Calculated properties

trigonal In<sub>2</sub>CuNi<sub>3</sub>Hf<sub>2</sub> in P3m1; r²SCAN; density of states at the Fermi level with spin-orbit coupling 0.42 per eV per atom